First-principles data

Task: estimate the r2SCAN+rVV10 result for Fr8Br4Cl3 (C2/m).
Answer: unit cell volume (Z = 2) 1524 Å³

Task: estimate the PBEsol result for CaSnO3 (R-3).
Answer: unit cell volume (hexagonal axes, 30 atoms) 401.3 Å³ and volume per atom 13.38 Å³

Q: What does r2SCAN give for Ta2HfMoP4 (Pmm2)?
A: The unit cell volume (8 atoms) is 127.7 Å³.

Task: estimate the PET-OMat-S (machine-learned potential) result for AlB2-type TiB2 (P6/mmm).
Answer: unit cell volume 25.71 Å³ and number of atoms in the cell 3

Task: estimate the r2SCAN result for Ge7Si (Pm).
Answer: unit cell volume 553.2 Å³ and number of formula units Z 3

Q: What does r2SCAN give for AgIrBr2F4 (P-1)?
A: The unit cell volume is 145.4 Å³, the number of atoms in the cell is 8 and the volume per atom is 18.18 Å³.

Q: What does PBEsol give for cubic vanadium nitride?
A: The unit cell volume (8 atoms) is 67.60 Å³ and the volume per atom is 8.450 Å³.

Task: estimate the PBEsol result for Ti4AlC2 (Cmcm).
Answer: unit cell volume 362.0 Å³ and number of atoms in the cell 28

Task: estimate the PET-OMat-S (machine-learned potential) result for Sr4Cu2Al3 (C2/m).
Answer: unit cell volume (18 atoms) 509.8 Å³ and volume per atom 28.32 Å³

Q: What does PBE give for Li2Ni12As7 (P-6)?
A: The unit cell volume (21 atoms) is 279.1 Å³.

Q: What does r2SCAN give for SrCu3Ga (I4mm)?
A: The unit cell volume (10 atoms) is 181.3 Å³ and the volume per atom is 18.13 Å³.

Task: estimate the r2SCAN result for MnGaSi (P4mm).
Answer: unit cell volume (Z = 1) 41.97 Å³